We ran DFT-r2SCAN on a substitutionally disordered alloy of CuW₀.₃₇₅Mo₀.₆₂₅O₄ [P1̄] and found that its mixing energy is 0.5 meV/atom, its interaction parameter is 0.012 eV per shared site, its net spin moment is 0.00 μB/atom, its density is 6.38 g/cm³ and its volume above Vegard's law is 0.0 %.